Calculated properties

At the r²SCAN level, CaSc2Se4 (space group P2/m) shows a temperature coefficient of the valence band edge at 300 K (fixed lattice) of 0.13 meV/K, a zero-point renormalization of the valence band maximum at fixed lattice parameters of 42 meV and a fixed-lattice ΔE_VBM(300 K) of 64 meV.